First-principles data

| formula | space group | functional | result |
|---|---|---|---|
| Mo2Ru3Ni | P-6m2 | HSEsol | unit cell volume 81.24 Å³; number of formula units Z 1 |
| MoTi3N2 | C2 | GGA-PBEsol | volume of the conventional unit cell (Z = 2) 146.2 Å³ |
| VOSe | Cmmm | GGA-PBE | unit cell volume (12 atoms) 176.4 Å³; volume per atom 14.70 Å³ |
| Zn2Ni3Y3N2 | R-3m | r²SCAN | volume of the unit cell (hexagonal axes) 943.9 Å³; number of formula units Z 6 |